cesium antimony iodide (Cs3Sb2I9) (#164) by optB86b-vdW → cell volume (Z = 1) 630.0 Å³
Cs1 O6 Sc1 Se2 (#186) by r2SCAN+rVV10 → cell volume (Z = 2) 358.0 Å³, volume per atom 17.90 Å³